{"formula": "hexagonal Cu₂In₃La₃Pt", "sg": "P6̄2m, No. 189", "xc": "DFT (r2SCAN)", "DOS(E_F) [per eV per atom]": 0.65}
{"formula": "trigonal MgO₉Sb₂Sr₃", "sg": "P3̄m1, No. 164", "case": "121Sb nuclear gamma resonance (NGR) spectrum", "xc": "DFT (r2SCAN)", "δ(Sb) relative to InSb [mm/s]": 8.59, "Mössbauer quadrupole coupling of antimony [mm/s]": -2.27, "electric field gradient V_zz at Sb [×10²¹ V/m²]": 5.18, "electric field gradient asymmetry η at the antimony nucleus": 0.00}